Simulation summary

1. Ti2CdCl4 [C2/m, no. 12]: DFT (PBEsol) shear modulus (Hill average) 10.60 GPa, Young's modulus (Hill average) 26.70 GPa, Poisson's ratio (Hill average) 0.260, longitudinal speed of sound in a polycrystal 3.069 km/s, transverse speed of sound in a polycrystal 1.748 km/s, elastic Debye temperature 200.7 K
2. Zr3Mn3Ir3Si2Ge [Imm2, no. 44]: SevenNet-l3i5 (machine-learned potential) shear modulus (Hill average) 34.10 GPa, Young's modulus (Hill average) 96.27 GPa, highest zone-centre vibration of the computed cell 281.9 cm⁻¹, energy of mixing from ZrMnIrGe and ZrMnIrSi in the F-43m structure -0.666 meV/atom, Poisson's ratio (Hill average) 0.412, longitudinal speed of sound in a polycrystal 4.594 km/s
3. CdHg3STe3 [Pmm2, no. 25]: DFT (PBEsol) shear modulus (Hill average) 14.45 GPa, Young's modulus (Hill average) 39.16 GPa, Poisson's ratio (Hill average) 0.356, longitudinal speed of sound in a polycrystal 2.963 km/s, transverse speed of sound in a polycrystal 1.403 km/s, elastic Debye temperature 148.1 K
4. Zn7S3Te2Se2 [Imm2, no. 44]: MACE-MPA-0 (machine-learned potential) shear modulus (Hill average) 24.58 GPa, Young's modulus (Hill average) 63.63 GPa, highest zone-centre vibration of the computed cell 290.5 cm⁻¹, energy of mixing from Zn7S3Te4 and Zn7S3Se4 in the Imm2 structure 7.856 meV/atom, Poisson's ratio (Hill average) 0.294, longitudinal speed of sound in a polycrystal 4.176 km/s